DFT results

Bi2Mo3O12 (P21/c), interstitial O, in the growth that favours it most by r2SCAN with HSE06 band edges (remark: further charges may be stable) => formation energy with Fermi level in mid gap 2.38 eV